DFT results

| formula | space group | theory | result |
|---|---|---|---|
| CaSrBa<sub>4</sub> | P2/m, no. 10 | r2SCAN meta-GGA | volume of the conventional unit cell 355.3 Å³; number of formula units Z 1; volume per atom 59.22 Å³ |
| Ni<sub>2</sub>Pd<sub>3</sub>CoFe<sub>2</sub> | Pmmm, no. 47 | MACE-MPA-0 (machine-learned potential) | unit-cell volume (Z = 1) 104.6 Å³ |
| GaPtGe | F-43m, no. 216 | r2SCAN meta-GGA | volume of the conventional unit cell (12 atoms) 212.5 Å³ |
| Cs8AlO4 | I-42m | r2SCAN meta-GGA | cell volume 1377 Å³; number of atoms in the cell 26; volume per atom 52.96 Å³ |
| TiHf<sub>3</sub>O<sub>8</sub> | Amm2, no. 38 | MACE-MPA-0 (machine-learned potential) | volume of the unit cell 264.5 Å³; number of formula units Z 2; volume per atom 11.02 Å³ |
| LuCo2Si2 | I4/mmm | r2SCAN meta-GGA | unit cell volume (10 atoms) 138.9 Å³ |
| Ta<sub>2</sub>LuYO<sub>8</sub> | C2, no. 5 | r2SCAN meta-GGA | volume of the conventional unit cell (Z = 2) 289.1 Å³; volume per atom 12.05 Å³ |
| Al<sub>4</sub>OsSr | Pmma, no. 51 | r2SCAN meta-GGA | volume of the unit cell (Z = 2) 242.6 Å³ |
| defect chalcopyrite zinc thiogallate | - | r²SCAN+D4 | conventional cell volume 288.4 Å³; number of formula units Z 2; volume per atom 20.60 Å³ |
| Tl<sub>2</sub>TeI<sub>2</sub>Cl<sub>4</sub> | I4/m, no. 87 | r2SCAN meta-GGA | unit cell volume (18 atoms) 608.9 Å³ |
| CsCl-type FeCo | - | EAM (force field) | volume of the unit cell 22.75 Å³; number of atoms in the cell 2 |
| Sn2Ge3 | R3m | r2SCAN meta-GGA | unit cell volume (hexagonal axes) 827.9 Å³; number of atoms in the cell 30 |
| Ga<sub>4</sub>InN<sub>4</sub>Sb | R3m, no. 160 | GFN1-xTB (tight binding) | unit cell volume (hexagonal axes) 450.6 Å³; number of atoms in the cell 30; volume per atom 15.02 Å³ |
| Au<sub>3</sub>Mn<sub>2</sub> | I4/mmm, no. 139 | GGA-PBEsol | volume of the unit cell 158.9 Å³; number of formula units Z 2; volume per atom 15.89 Å³ |
| In<sub>6</sub>PAs<sub>4</sub>Sb | P3m1, no. 156 | PET-OMat-S (machine-learned potential) | unit cell volume 362.5 Å³; number of atoms in the cell 12 |
| simple cubic germanium | - | WC | unit cell volume 19.14 Å³; number of atoms in the cell 1 |